Computed values

TlRuO3 (space group No. 162)
functional: r2SCAN meta-GGA
largest atom-resolved magnetic moment: 1.36 Bohr magnetons
μ_0M_s: 0.00 T
energy gain of the FM state over the most stable alternative spin configuration: -238 meV per magnetic atom

Cs2PtBi2 (space group Cmcm)
functional: r2SCAN+rVV10
remark: the magnetic order is undecided
largest atom-resolved magnetic moment: 0.16 Bohr magnetons
μ_0M_s: 0.00 T
Fermi-level spin polarization magnitude: 0.0 %
energy gain of the FM state over the most stable alternative spin configuration: -2 meV per magnetic atom

CeTl3 (space group No. 221)
functional: r2SCAN meta-GGA
largest atom-resolved magnetic moment: 1.05 Bohr magnetons
μ_0M_s: 0.12 T
Fermi-level spin polarization magnitude: 14 %

Gd2BeO4 (space group No. 62)
functional: r2SCAN meta-GGA
largest atom-resolved magnetic moment: 6.84 Bohr magnetons
μ_0M_s: 0.00 T
energy gain of the FM state over the most stable alternative spin configuration: -2 meV per magnetic atom

Sc2Mn2Co3Ni (space group P-4m2)
functional: r2SCAN meta-GGA
largest atom-resolved magnetic moment: 3.45 Bohr magnetons
μ_0M_s: 1.02 T
Fermi-level spin polarization magnitude: 32 %
energy gain of the FM state over the most stable alternative spin configuration: 62 meV per magnetic atom

TiVNi2Ga2 (space group No. 194)
functional: GGA-PBE
largest atom-resolved magnetic moment: 0.54 Bohr magnetons
μ_0M_s: 0.00 T
Fermi-level spin polarization magnitude: 0.0 %
energy gain of the FM state over the most stable alternative spin configuration: -4 meV per magnetic atom

L12 GdAl3
functional: r2SCAN meta-GGA
largest atom-resolved magnetic moment: 7.19 Bohr magnetons
μ_0M_s: 0.00 T
Fermi-level spin polarization magnitude: 0.0 %
energy gain of the FM state over the most stable alternative spin configuration: -49.7 meV per magnetic atom

AgF3 (space group No. 182)
functional: r2SCAN meta-GGA
largest atom-resolved magnetic moment: 0.63 Bohr magnetons

PaV2O6 (space group P-31m)
functional: r2SCAN meta-GGA
remark: the magnetic order is undecided
largest atom-resolved magnetic moment: 1.14 Bohr magnetons
μ_0M_s: 0.33 T
Fermi-level spin polarization magnitude: 100 %
energy gain of the FM state over the most stable alternative spin configuration: 2.5 meV per magnetic atom

YbUTa3Ge4 (space group No. 4)
functional: r2SCAN meta-GGA
largest atom-resolved magnetic moment: 2.10 Bohr magnetons
μ_0M_s: 0.00 T
Fermi-level spin polarization magnitude: 0.0 %
energy gain of the FM state over the most stable alternative spin configuration: -12 meV per magnetic atom

RaAc2AgO5 (space group No. 127)
functional: r2SCAN meta-GGA
largest atom-resolved magnetic moment: 0.40 Bohr magnetons
μ_0M_s: 0.07 T

Ca3Fe2O6 (space group No. 139)
functional: GGA-PBE
largest atom-resolved magnetic moment: 3.21 Bohr magnetons
μ_0M_s: 0.00 T
energy gain of the FM state over the most stable alternative spin configuration: -238 meV per magnetic atom

Gd8O5N4H2 (space group R-3m)
functional: r2SCAN meta-GGA
largest atom-resolved magnetic moment: 6.88 Bohr magnetons
μ_0M_s: 0.00 T
energy gain of the FM state over the most stable alternative spin configuration: -1 meV per magnetic atom

K2BaFe6O11 (space group No. 100)
functional: r2SCAN meta-GGA
largest atom-resolved magnetic moment: 3.54 Bohr magnetons

alpha-Sr2CrO4 (space group No. 139)
functional: r2SCAN+rVV10
largest atom-resolved magnetic moment: 1.58 Bohr magnetons
μ_0M_s: 0.00 T
Fermi-level spin polarization magnitude: 0.0 %
energy gain of the FM state over the most stable alternative spin configuration: -16 meV per magnetic atom

Cs2LiWCl6 (space group No. 225)
functional: r2SCAN+rVV10
largest atom-resolved magnetic moment: 1.80 Bohr magnetons
μ_0M_s: 0.00 T
energy gain of the FM state over the most stable alternative spin configuration: -9 meV per magnetic atom